Calculated properties

Formula  Space group  Case  Theory  Remark  Result
CaGe(BO3)2  R-3  Li substituting for Ca, in the growth environment that most promotes this defect  r2SCAN with HSE06 band edges  further charges may be stable  formation energy with Fermi level at valence band top (charge +1) 2.96 eV; formation energy with Fermi level at valence band top (charge 0) 2.23 eV; formation energy with Fermi level at valence band top (charge -1) 3.89 eV
Rh2CoPtAl4  R-3m  +2% biaxial strain in the (0001) plane, other dimensions held  PBEsol+DMFT  -  largest lasting moment of a d shell in the paramagnet 0.662 μB; largest instantaneous moment of a d shell 1.439 μB; mass enhancement of the quasiparticles 1.729
Au7Zn2Al2  Imm2  -  r²SCAN  -  permittivity at 633 nm (ε1) -17; permittivity at 633 nm (ε2) 17
ordered ZnSe0.125Te0.875  P-42m  -  r²SCAN  -  lowest optical phonon at the zone centre (negative if imaginary) 49.93 cm⁻¹